Calculated properties

- PtU₂C₂ in I4/mmm, no. 139: phonons alone in PBEsol, with the spins held in order, at 300 K electron mean free path due to electron-phonon scattering at 300 K 6.8 nm, phonon contribution to the electrical resistivity at 300 K 37.04 μΩ·cm